With r²SCAN, we obtain for O₂PbS₂SrZn₂ (space group P3m1, #156) a hole mass (in the ab plane) of 2.2 m_e and a hole mass (along c) of 2.7 m_e.
Calculations on Os₂S₅ (space group C2/m, #12) with HSE yield a formation energy of 0.1 eV per atom.
With PET-MAD-S 1.6 (machine-learned potential), we obtain for As₂RhRuY (space group I4̄m2, #119) an elastic constant C44 of 19.86 GPa, a Poisson's ratio (Hill average) of 0.359, a longitudinal speed of sound in a polycrystal of 4.603 km/s, a transverse speed of sound in a polycrystal of 2.160 km/s and an elastic Debye temperature of 278.6 K.
With HSE, we obtain for a Va(Cl) center in Cl₂Hg₂O₂Sr (space group P2₁/c, #14) (4e site (0.46, 0.6, 0.11)) (remark: further charges may be stable) a transition level above valence band (+1/-1) of 2.98 eV and a transition level below conduction band (+1/-1) of 0.10 eV.